Simulation summary

formula, space group, case, theory, remark, result
cubic yttrium copper titanium oxide YCu₃Ti₄O₁₂, Im3̄, -, DFT-r2SCAN, -, Curie transition temperature 77 K; magnetic transition temperature (MFA) 91 K; Weiss temperature 91 K; width of the magnon spectrum 98 meV
W3Mo13, Amm2, -, DFT-r2SCAN, -, "Drude plasma energy ħΩ_p 7.86 eV; v_F,rms 8.52 ×10⁵ m/s; ρλ 7.20 ×10⁻¹⁶ Ω m²; ħω_p,min 7.74 eV; ħω_p (max) 7.99 eV; ρ_0λ along the best axis 6.96 ×10⁻¹⁶ Ω m²"
rhombohedral Mg-Pd-Zn compound Mg₄PdZn₂, R3̄m, -, DFT-r2SCAN, -, ratio of absorption cross-section to particle volume for a small sphere suspended in water at wavelengths of 400 to 700 nm 16 μm²/μm³; ratio of absorption cross-section to particle volume for a small sphere suspended in water at wavelengths of 700 to 1350 nm 4.1 μm²/μm³
CmPd3, Pm-3m, -, DFT-r2SCAN, -, ε_2^inter(0.5 eV) 4.6; ε_2^inter(0.75 eV) 1.6; ε_2^inter(1 eV) 1.2; ε_2^inter(1.25 eV) 6.2; ε_2^inter(1.5 eV) 13; ε_2^inter(2 eV) 8.2
Rb2Ba2NpO6, C2/m, -, r²SCAN shifted to the HSE06 gap, -, long-wavelength index of refraction 1.77; optical permittivity ε_opt 3.12; refractive index n (λ = 589 nm) 1.80; zero-frequency electronic birefringence Δn(0) 0.090; refractive-index anisotropy at 589 nm 0.098; Abbe number 36
orthorhombic Ca₃SeC₃, Cmmm, +1.5% uniaxial deformation along [010], DFT-r2SCAN, without LO-TO splitting, maximum zone-center phonon frequency (no LO-TO splitting) 1658 cm^-1
"film of cubic SrF₂ (111) on cubic ZrO₂ (110), lattice match 2", -, -, r²SCAN+rVV10 with HSE06 band edges, -, band offset VBM(film) − VBM(substrate) -3.10 eV; band offset CBM(film) − CBM(substrate) 0.977 eV
Rb2BaPuO5, Immm, -, r²SCAN+U, -, volume per atom 19.2 Å³/atom
monoclinic sodium lead neptunium sulfide Na₂Pb₃NpS₆, C2/m, -, r²SCAN+rVV10, -, magnitude of the Np spin magnetic moment with spin-orbit coupling 2.80 μ_B
cubic Cu₃PO₄, P4̄3m, -, DFT-r2SCAN, -, volume per atom 11.2 Å³/atom
film of cubic CdS (110) on cation-ordered rock-salt Li₃NbO₄ (110), -, -, r²SCAN+rVV10 with HSE06 band edges, -, band offset VBM(film) − VBM(substrate) 1.41 eV; band offset CBM(film) − CBM(substrate) -1.96 eV
tetragonal chromium tantalum oxide CrTaO₄, I4₁md, -, r²SCAN+U, -, square root of the per-axis mean-square displacement (MSD) of Cr at 298 K 0.055 Å; square root of the per-axis mean-square displacement (MSD) of Ta at 298 K 0.056 Å; square root of the per-axis mean-square displacement (MSD) of O at 298 K 0.069 Å